Calculated properties

* cristobalite-like GeSe₂ (I4̄2d): HSE06, on the structure from r2SCAN+rVV10, of the electrons alone, at long wavelengths HSE06 birefringence 0.072, index of refraction calculated with HSE06 2.555 [measured: GeSe2 (phase not stated): refractive index 2.65 (at 589 nm, least principal value)]